Simulation summary

crystal & symmetry & functional & remark & result \\
\hline
Mn3Ga5 & Pmmm & MVS & another spin order may be lower & total magnetic moment 10.71 μB per formula unit \\
ThCr2Si2-type LaCo$_{2}$P$_{2}$ & No. 139 & PBEsol & other calculations of this phase find no net moment & total spin moment 0.84 μB/formula unit \\
Pb2In2Sb2Te3 & R-3m & r²SCAN+rVV10 & - & net magnetic moment 0.00 μB/formula unit \\
Hf$_{2}$TiNb$_{4}$C$_{5}$ & No. 156 & r2SCAN & - & M$_{tot}$ per f.u. 0.00 Bohr magnetons \\
K$_{2}$TlBi & No. 186 & PBE & - & magnetic moment 0.00 μB/formula unit \\
Ra$_{2}$BaIrO$_{6}$ & No. 148 & r2SCAN & - & magnetic moment 0.00 μB/formula unit \\
TaVH$_{2}$Se$_{4}$ & No. 6 & r²SCAN+rVV10 & - & net moment 0.00 μB/formula unit \\
CuFeS2 & I-42d & optB86b-vdW & in its own antiferromagnetic order & total magnetic moment per formula unit 0.00 μB \\
LiGeP & No. 186 & rev-vdW-DF2 & - & total spin moment per formula unit 0.00 μB \\
VS2 & Pa-3 & revPBE & another spin order may be lower & total moment μ$_{tot}$ 1.54 μB per formula unit \\
Mn$_{2}$AlPt & No. 123 & PBEsol & not the ground state & magnetic moment per formula unit 4.98 μB \\
infinite-layer SrCuO$_{2}$ & - & r²SCAN+U+rVV10 & - & total magnetic moment per formula unit 0.00 μB \\
Mn$_{2}$FeAs & No. 216 & HSE06 & doubtful; other calculations of this phase find no net moment & magnetic moment 2.53 μB per formula unit \\
Nb$_{2}$S$_{2}$BrCl & No. 156 & vdW-DF-cx & - & net magnetic moment 0.00 μB/formula unit \\
FrCrF4 & P-62m & r²SCAN+U+rVV10 & - & magnetic moment 0.00 μB per formula unit \\
sodium ferrate (Na$_{2}$FeO$_{4}$) & No. 63 & PBE0 & other calculations of this phase find no net moment & net moment per formula unit 2.00 μB \\
GaSn$_{2}$Bi & No. 122 & r2SCAN & - & magnetic moment per formula unit 0.00 μB \\
NaAgFe$_{2}$S$_{4}$ & No. 7 & r2SCAN & - & net moment per formula unit 10.0 μB \\
Bi$_{2}$O$_{5}$ & No. 15 & r²SCAN+rVV10 & - & total magnetic moment per formula unit 0.00 μB \\
HfNbWO$_{6}$(AsO$_{4}$) & No. 3 & r²SCAN+rVV10 & - & total magnetic moment 0.00 μB/formula unit \\
LuAgOTe & No. 129 & r²SCAN+rVV10 & - & magnetic moment 0.00 μB/formula unit \\
SrVTeO₆ & P312 & r2SCAN & - & magnetic moment per formula unit 0.00 μB \\
ZnCuAl$_{4}$O$_{8}$ & No. 216 & TASK & another spin order may be lower & total spin moment 1.00 μB/formula unit \\
Zr$_{6}$VNiO$_{2}$ & No. 38 & EV93 & another spin order may be lower & total magnetic moment 1.28 μB per formula unit \\
Cs$_{4}$CuAu$_{3}$Ge$_{4}$S$_{16}$ & No. 65 & r2SCAN & - & magnetic moment 0.00 μB per formula unit \\
Cr$_{3}$AgSe$_{8}$ & No. 12 & r2SCAN & another spin order may be lower & total magnetic moment 3.75 μB per formula unit \\
SrPaCu$_{10}$ & No. 160 & r2SCAN & the magnetic order is undecided & total spin moment per formula unit 0.23 μB \\
Sc$_{5}$Co$_{2}$RhIn$_{2}$ & No. 127 & r2SCAN & - & M$_{tot}$ per f.u. 0.00 Bohr magnetons \\
Ni2Ag3 & R-3m & PBEsol+SOC & doubtful & M$_{tot}$ per f.u. 0.45 Bohr magnetons \\
Bi4Te5Se & Cm & r²SCAN+rVV10 & - & net magnetic moment 0.00 μB per formula unit \\
TaNiSi & Pnma & r2SCAN & - & net magnetic moment 0.00 μB per formula unit \\
LaAl$_{4}$ & No. 139 & r2SCAN & - & total magnetic moment 0.00 μB/formula unit \\